Simulation summary

r2SCAN+U predicts that CuPdO₂ (copper palladium oxide) in P4₂/mmc has a volume of the unit cell of 187.0 Å³ and a number of formula units Z of 4.
PBE gives ZrNiSb (zirconium nickel antimonide) in Pnma a volume of the unit cell of 216.0 Å³ and a number of formula units Z of 4.
r2SCAN predicts that RbCOF3 in P21/c has a volume of the unit cell of 371.7 Å³ and a number of atoms in the cell of 24.
r2SCAN predicts that Y5Al2Bi2 in Cmce has a volume of the unit cell of 1022 Å³ and a number of atoms in the cell of 36.